Computed values

DFT-HSE06 gives LiEuBi in P63/mmc (on the lattice of LiBaBi) a largest spin moment on one atom of 6.744 μB.

optB86b-vdW+U+SOC predicts that A-type Gd2O3 (biaxial ε∥ = +1.5%, (10-10) plane) has a largest spin moment on one atom of 6.802 μB and a largest orbital moment on one atom, in size of 0.008 μB.

HISS gives BrDyI in P21/m, no. 11 a largest spin moment on one atom of 4.005 μB.

HSEsol predicts that a sheet of CrSeBr in P3m1 (1 layer) has a largest spin moment on one atom of 3.219 μB.

HISS predicts that MnSe4V in P2/m, no. 10 has a largest spin moment on one atom of 3.855 μB.

DFT-PBEsol gives a (100) film of Ti7Nb3 (about 13 Å thick (on the ordered crystal's own axes), with Mn for the outermost Ti) (remark: doubtful) a largest spin moment on one atom of 0.396 μB.

RS-DDH predicts that CrF6Ga in R-3, no. 148 has a largest spin moment on one atom of 2.859 μB.

DFT-r2SCAN predicts that the (001) surface of NbO4V in I41/a, no. 88 (5.1 Å thick layer) has a largest spin moment on one atom of 1.514 μB.

LDA+U gives Rb2FeF5 in P4/mmm a largest spin moment on one atom of 4.285 μB. In experiments on Rb2FeF5 (Pnma), the ordered moment is 3.4 μB (for Fe, extrapolated to low temperature, non-collinear, neutron diffraction).

DFT (LDA) gives CdMn2O4 in Imma, no. 74 a largest spin moment on one atom of 4.082 μB.

vdW-DF-cx gives C4H8CuN2O4 in P21/c, no. 14 (under 6 GPa pressure) a largest spin moment on one atom of 0.579 μB.

r2SCAN+rVV10 gives the (010) surface of BaCrCuTe3 in P21/m, no. 11 (4.2 Å thick layer) a largest spin moment on one atom of 3.426 μB.

DFT-HSE06 predicts that a Re substitutional on Ga (Re_Ga) (site 2 of 2) in CaGa4O7 in C2/c, no. 15 (substituted fraction x = 1/8) (remark: doubtful) has a largest spin moment on one atom of 1.026 μB.

mBJ gives Ca2LaO6Ru in P-1, no. 2 (remark: not the ground state) a largest spin moment on one atom of 2.154 μB.

HSE12s predicts that the (110) surface of Co2NiRb2S4 in Fmmm, no. 69 (7.3 Å thick layer) has a largest spin moment on one atom of 2.175 μB.

HISS gives Sm3S4 in I-43d (on the lattice of La3S4) a largest spin moment on one atom of 5.270 μB.

DFT-PBEsol predicts that CrO in P42/mmc, no. 131 (biaxial ε∥ = -2.4%, (001) plane) has a largest spin moment on one atom of 2.939 μB, a magnetocrystalline anisotropy (positive for an easy axis) of -0.087 meV/atom, a magnetocrystalline anisotropy per volume (positive for an easy axis) of -1.330 MJ/m³, an orbital moment of the most magnetic element of -0.014 μB, an energy relative to the unstrained cell of 4.587 meV/atom and a mean in-plane stress, positive in tension of -2.651 GPa.

rVV10 gives IrO10Si4 in P4/ncc, no. 130 (remark: doubtful: two programs disagree under rVV10) a largest spin moment on one atom of 1.421 μB.

DFT-PBEsol gives MgO10P2V2 in C2/m, no. 12 (uniaxially strained by -1% along [010]) a largest spin moment on one atom of 0.671 μB, an energy relative to the unstrained cell of 1.045 meV/atom and a uniaxial stress, positive in tension of -2.774 GPa.

DFT-HSE06 gives CeSH in P63/mmc a largest spin moment on one atom of 0.917 μB.

PBEsol+SOC gives a sheet of CuC4N2H4Cl2 in C2/m (1 layer) a largest spin moment on one atom of 0.514 μB and a largest orbital moment on one atom, in size of 0.022 μB.

DFT-PBEsol predicts that Ca2CuF8 in C2/m, no. 12 (biaxial ε∥ = +3%, (010) plane) has a largest spin moment on one atom of 0.504 μB, an energy relative to the unstrained cell of 9.825 meV/atom and a mean in-plane stress, positive in tension of 4.359 GPa.

r2SCAN+rVV10 gives MoTe4V in P-6m2, no. 187 a largest spin moment on one atom of 1.248 μB.

DFT-HSE06 predicts that Ba4HfO12RuSn2 in R-3m, no. 166 has a largest spin moment on one atom of 1.558 μB.